First-principles data

K3BS3 (P21/c) by r2SCAN and r2SCAN+rVV10 -> ωLO,max 843 1/cm
Ir4Si5 (P21/m) by DFT-r2SCAN -> phonon energy at which the cumulative resistivity at 77 K reaches 50% of its total 10 meV
TiB2/Ga2AsP(001) interface by r2SCAN with HSE06 band edges (remark: this method failed a lab check: a barrier's change between two contacts on one III–V crystal; this method failed a lab check: a barrier's change between two nitrides or other such compounds on Si or Ge) -> Schottky barrier height for electrons 0.91 eV, Schottky barrier height for holes 0.90 eV
Er-Pd-In compound Er2Pd2In (P4/mbm, No. 127) by DFT-r2SCAN -> interband imaginary permittivity ε″ at 0.5 eV 81, interband imaginary permittivity ε″ at 0.75 eV 64, interband imaginary permittivity ε″ at 1 eV 39, interband imaginary permittivity ε″ at 1.25 eV 24, interband imaginary permittivity ε″ at 1.5 eV 19, interband imaginary permittivity ε″ at 2 eV 13
La2Zr2O7 (Cmc21) by DFT-r2SCAN -> electron DOS mass mde 2.1 m0, CB effective density of states at 300 K 7.6e+19 cm⁻³, gap to the next-higher conduction band 0.29 eV, hole effective mass 6.5 m0, hole DOS mass mdh 12 m0, NV (300 K) 1e+21 cm⁻³
barium magnesium copper arsenide BaMgCuAs2 (I-4m2, No. 119) by DFT-r2SCAN -> Bader volume averaged over Ba sites 27.1 Å³, Bader volume averaged over Mg sites 6.0 Å³, Bader volume averaged over Cu sites 17.0 Å³, Bader volume averaged over As sites 32.5 Å³
BCl2O3RbZn2 (R32, No. 155), point defect V_O by r2SCAN with HSE06 band edges (remark: further charges may be stable) -> ZPL position for electron capture by a center of charge +2 3.02 eV, lattice relaxation energy for electron capture by the +2 charge state 1.78 eV, mean energy of the phonons coupled to electron capture by a center of charge +2 27 meV, lower limit of the Huang-Rhys parameter for electron capture at q = +2 67.3, configuration-coordinate crossing-point barrier for electron capture by the +2 charge state 0.22 eV, PL peak position for radiative electron capture by the +2 charge state 1.24 eV
Pbca HfO2(010)/Fm-3m Cu(100) stack by r2SCAN+rVV10 (remark: an idealized interface; this method failed its lab check) -> frozen-ion inverse interfacial capacitance -0.4 m²/F, excess equivalent oxide thickness Δteq at fixed ionic positions -0.2 angstrom
bismuth tantalum telluride BiTaTe2 (P1, No. 1) by r2SCAN+rVV10 -> ωp 2.98 eV, Fermi velocity vF (rms) 5.95 ×10⁵ m/s, interconnect figure of merit ρλ 38.3 ×10⁻¹⁶ Ω m², smallest intraband plasma frequency 0.88 eV, maximum Drude plasma frequency 4.96 eV, resistivity scaling figure of merit ρλ for the best axis 15.0 ×10⁻¹⁶ Ω m²
amorphous S-Se-Sb-As-Si (16.1 at.% Se, 13 at.% Sb, 11 at.% As and 6 at.% Si, balance S) by a learned potential (remark: the network and its density may be an artifact of the potential) -> density ρ 3.285 g/cm3, total atom concentration 35.486 atoms/nm³
Ti-Bi compound Ti3Bi (Cmcm, No. 63) by DFT-r2SCAN -> maximum sphere-projected spin moment 0.86 Bohr magnetons
silver iridium fluoride AgIrF5 (C2/c, No. 15) by DFT-r2SCAN -> vib. free energy (50 K) 49 meV per atom, vib. free energy (100 K) 45 meV per atom, vib. free energy (200 K) 28 meV per atom, vib. free energy (298 K) 2 meV per atom, vib. free energy (600 K) -116 meV per atom, vib. free energy (1000 K) -329 meV per atom
Ba-Mg-Cd-Bi compound BaMgCdBi2 (P3m1, No. 156) by r2SCAN+rVV10 -> occupation n_5p per Ba atom 6.0, occupied Ba 5p band centre relative to the VBM -13.95 eV, occupation n_4d per Cd atom 10, occupied Cd 4d band centre relative to the VBM -9.00 eV, occupation n_6s per Bi atom 1.8, occupied Bi 6s band centre relative to the VBM -10.69 eV
strontium bismuth bromide Sr4Bi3Br (Pm-3m, No. 221) by r2SCAN+rVV10, for the best-conducting or the mean polarisation (remark: above a zero of ε1 at 0.48 eV that is too damped to count) -> Epl of the lowest plasmon mode (best-conducting or average polarization) 1.64 eV
C21H21ClO3Sn (R3, No. 146), Mössbauer hyperfine parameters of 119Sn by r2SCAN+rVV10 -> isomeric shift of Sn referred to CaSnO3 or SnO2 1.34 mm/s, quadrupole splitting ΔEQ of Sn -2.88 mm/s, tin electric field gradient (Vzz) 34.7 ×10²¹ V/m², ηQ(Sn) 0.00
titanium tantalum boride TiTaB2 (P21/m, No. 11) by DFT-r2SCAN -> net magnetization 0.0 μ_B/atom
brenkite (CCa2F2O3), hole carriers by r2SCAN + spin-orbit coupling (remark: The holes are so heavy that they may hop rather than move in bands, which the calculation assumes) -> peak relaxation-time-normalized power factor at 300 K 3.5 ×10¹⁰ W/(m K² s), peak relaxation-time-normalized power factor at 600 K 2.3 ×10¹⁰ W/(m K² s), peak relaxation-time-normalized power factor at 900 K 1.7 ×10¹⁰ W/(m K² s)
F-43m ScPtSb(110)/P42/mnm TiO2(110) stack by r2SCAN+rVV10 -> work per unit area to separate the interface into two free surfaces 1.60 J/m², minimum interfacial distance 1.96 angstrom, interface dipole -0.792 eV
Sr3GeO (Pnma), +2.4% uniaxial strain along [010] by PET-OMat-S+D3(BJ) (machine-learned potential) -> energy difference ΔE with respect to the unstrained lattice 3.245 meV per atom, uniaxial stress (+ tensile, − compressive) 1.701 GPa
thallium indium bismuth hydride TlInBiH (P3m1, No. 156) by DFT (LDA) -> incompressibility 35 GPa
scheelite-type AgO4Re, hole carriers by r2SCAN + spin-orbit coupling (remark: The holes are so heavy that they may hop rather than move in bands, which the calculation assumes) -> peak relaxation-time-normalized power factor at 300 K 19 ×10¹⁰ W/(m K² s), peak relaxation-time-normalized power factor at 600 K 18 ×10¹⁰ W/(m K² s), peak relaxation-time-normalized power factor at 900 K 17 ×10¹⁰ W/(m K² s)
LaGa2Ge2 (I4/mmm) by DFT-r2SCAN -> ρλ figure of merit along the worst transport axis 41.7 ×10⁻¹⁶ Ω m²
Rb2TlGaSn4 (Cc) by DFT-r2SCAN -> average volume per atom 33 Å^3/atom
Zr3Ga2 (P4/mbm), (110) surface, ending in half a plane of Ga over Zr by DFT-r2SCAN -> vacuum work function 3.8 eV
copper magnesium niobium oxide Cu2MgNb2O8 (C2/m, No. 12) by r2SCAN+U -> maximum atomic magnetic moment μ_max 0.71 Bohr magnetons, μ0M 0.00 T, magnetic energy difference ΔE = E_other − EFM (lowest-energy other order) -8 meV per magnetic atom
samarium silver germanide SmAg2Ge2 (I4/mmm, No. 139) by DFT-r2SCAN -> average net Bader charge per Sm atom 1.59 e, average net Bader charge per Ag atom -0.24 e, average net Bader charge per Ge atom -0.55 e
BiCsKScTe4 (P2/m, No. 10) by PET-MAD-S 1.6 (machine-learned potential) -> GH 17.24 GPa, Hill Young's modulus EH 43.25 GPa, highest Γ-point phonon frequency of the simulation cell 198.9 1/cm, energy relative to the composition-weighted average of K2ScBiTe4 and Cs2ScBiTe4 in their P2/m forms 0.553 meV per atom, isotropic Poisson ratio (VRH) 0.255, polycrystalline longitudinal sound velocity 3.150 km s⁻¹
Im-3m W(110)/Cmcm Zr3AlN(001) stack by r2SCAN+rVV10 -> work per unit area to separate the interface into two free surfaces 4.27 J/m², minimum interfacial distance 2.60 angstrom, contact potential 1.08 eV
Bi2O2S (Pnnm, No. 58), point defect Sn_Bi by r2SCAN, against HSE06's band edges -> donor ionization energy 0.35 eV, acceptor level position above Ev 1.23 eV, ionisation energy of the defect's deepest level with respect to the closer band edge 0.35 eV
Mn-Au-Sn compound MnAu2Sn3 (P3m1, No. 156) by DFT-r2SCAN -> maximum atomic magnetic moment μ_max 4.21 Bohr magnetons, μ0M 0.00 T, absolute spin polarisation at the Fermi level 0.00 %, magnetic energy difference ΔE = E_other − EFM (lowest-energy other order) -8 meV per magnetic atom
Sr-Zn-Sn compound Sr3Zn2Sn2 (C2/m, No. 12), point defect Ca_Sr (12-fold site), 1 in 15 by PET-MAD-S 1.6 (machine-learned potential) -> substitution energy 0.2 eV
Ni-Au-In compound Ni5AuIn2 (I4/mmm, No. 139) by DFT-PBEsol -> N(E) within ~0.2 eV of EF 0.946 states/eV per atom, GH 64.94 GPa, Hill Young's modulus EH 173.2 GPa, elastic stiffness constant C11 263.6 GPa, elastic stiffness constant C12 109.7 GPa, elastic stiffness constant C13 153.3 GPa